* SbSe2 in C2/m, #12, Sb and Se on each other's sites, charge: 0: r2SCAN+rVV10 energy required to interchange two atoms on nearby lattice sites 1.49 eV